First-principles data

## CoNiSi₄ (P4/mmm, No. 123)
r²SCAN results
conventional cell volume: 75.84 Å³
number of atoms in the cell: 6
volume per atom: 12.64 Å³

## HfZrTa₄Nb₄ (P4/m, No. 83)
r²SCAN results
conventional cell volume: 188.6 Å³
number of formula units Z: 1

## CaV₃O₅ (Cmcm, No. 63)
HSE results
conventional cell volume: 373.7 Å³
number of atoms in the cell: 36

## actinium oxybromide (AcOBr) (P4/nmm, No. 129)
vdW-DF3-opt2 results
conventional cell volume: 137.3 Å³
number of formula units Z: 2

## CsKPb2Cl6 (P4/mmm)
PET-OMat-S+D3(BJ) (machine-learned potential) results
conventional cell volume: 359.3 Å³
number of atoms in the cell: 10

## Y₂CoGe₆ (Amm2, No. 38)
r²SCAN results
conventional cell volume: 344.7 Å³
number of atoms in the cell: 18

## HfTaNb₅N₇ (Cm, No. 8)
GGA-PBEsol results
conventional cell volume: 298.4 Å³
number of atoms in the cell: 28

## Ti2VMo9 (Immm)
PET-MAD-S 1.6 (machine-learned potential) results
conventional cell volume: 371.2 Å³
number of atoms in the cell: 24

## TbDySi₂O₇ (C2, No. 5)
r²SCAN results
conventional cell volume (Z = 2): 287.8 Å³
volume per atom: 13.08 Å³

## Tl₂Sn₂TeS₂ (R3̄m, No. 166)
HSE06+D3 results
conventional cell volume (hexagonal axes): 580.2 Å³
number of atoms in the cell: 21
volume per atom: 27.63 Å³

## LaMnAs (P4/nmm)
rVV10 results
conventional cell volume: 127.9 Å³
number of atoms in the cell: 6

## Ta₂WVTe₈ (P3m1, No. 156)
rev-vdW-DF2 results
conventional cell volume: 313.3 Å³
number of formula units Z: 1